ScTiN2 (R-3m)
functional: DFT-r2SCAN
line resistivity at 8 nm linewidth and 300 K (square cross-section, r2SCAN): 28.8 μΩ·cm
electron–phonon resistivity ρ$_{e}$-ph at room temperature times mass density: 74.4 μΩ cm g/cm³

Ti6Si2B (P-62m)
functional: DFT-r2SCAN
line resistivity at 8 nm linewidth and 300 K (square cross-section, r2SCAN): 18.8 μΩ·cm